crystal; space group; method; result
hexagonal SnTi₂; P6₃/mmc; PBEsol; "lowest optical phonon frequency at Γ (imaginary shown as negative) 66.22 cm^-1; average linear thermal expansion coefficient at room temperature 10.68 10⁻⁶/K; basal-plane linear expansion coefficient α⊥ at room temperature 8.744 10⁻⁶/K; CTE ∥ c at room temperature 14.55 10⁻⁶/K; mean Gruneisen parameter ⟨γ⟩ (300 K) 1.798; heat capacity Cp at room temperature 72.60 J/(mol K)"
tetragonal HfMoN; P4/nmm; PBEsol+DMFT; Sommerfeld coefficient γ 2.610 mJ/(mol K²)
BaSr2O3; P-3m1; PBEsol; "heat capacity Cp at room temperature 140.04 J/(mol K); absolute entropy at 298.15 K 183.30 J/(mol K); direction-averaged n(0) 2.015; refractive index difference ne − no -0.002"
triclinic Ir₃NiPt₂; P1̄; PBEsol+DMFT; Sommerfeld coefficient γ 19.854 mJ/(mol K²)
monoclinic AgBr₅PdTl; C2/c; r2SCAN+rVV10; "energy above the convex hull 56 meV per atom; E_coh per atom 2.67 eV per atom; DOS(EF) 0.07 per eV per atom; unenhanced Sommerfeld coefficient γ 1.28 mJ/(mol K²); volumetric mass density 5.62 g/cm3; formation energy E_f calculated with spin–orbit coupling (SOC) -0.471 eV per atom"
rhombohedral Al₄Ge₂NiY; R3̄m; r2SCAN; "energy above the convex hull 0.0 meV per atom; E_coh per atom 4.42 eV per atom; DOS(EF) 0.15 per eV per atom; unenhanced Sommerfeld coefficient γ 2.88 mJ/(mol K²); volumetric mass density 4.51 g/cm3"
tetragonal AlFe₄Ir₂Si; P4̄m2; r2SCAN; "energy above the convex hull 54 meV per atom; E_coh per atom 5.55 eV per atom; DOS(EF) 0.52 per eV per atom; unenhanced Sommerfeld coefficient γ 9.68 mJ/(mol K²); volumetric mass density 11.01 g/cm3; formation energy E_f calculated with spin–orbit coupling (SOC) -0.402 eV per atom"
Zr2PdGa; P4/mmm; PBEsol+DMFT; Sommerfeld coefficient γ 6.384 mJ/(mol K²)
triclinic MgO₇S₂; P1̄; r2SCAN; "vibrational entropy at 50 K 13 J/(mol K); vibrational entropy at 100 K 44 J/(mol K); vibrational entropy at 200 K 106 J/(mol K); vibrational entropy at 298 K 161 J/(mol K); vibrational entropy at 600 K 290 J/(mol K); vibrational entropy at 1000 K 403 J/(mol K)"
hexagonal AuNiPtZn₃Zr₃; P6̄; r2SCAN; "energy above the convex hull 0.0 meV per atom; E_coh per atom 4.56 eV per atom; DOS(EF) 0.57 per eV per atom; unenhanced Sommerfeld coefficient γ 12.15 mJ/(mol K²); volumetric mass density 10.01 g/cm3; formation energy E_f calculated with spin–orbit coupling (SOC) -0.650 eV per atom"
V3Ru4Ga; Pmmm; r2SCAN; "energy above the convex hull 42 meV per atom; E_coh per atom 5.65 eV per atom; DOS(EF) 0.82 per eV per atom; unenhanced Sommerfeld coefficient γ 15.36 mJ/(mol K²); volumetric mass density 9.73 g/cm3"
AgBiP2Se6; R-3; r2SCAN+rVV10; "heat capacity Cv at 50 K 108 J/(mol K); heat capacity Cv at 100 K 169 J/(mol K); heat capacity Cv at 200 K 214 J/(mol K); heat capacity Cv at 298 K 231 J/(mol K); heat capacity Cv at 600 K 244 J/(mol K); heat capacity Cv at 1000 K 247 J/(mol K)"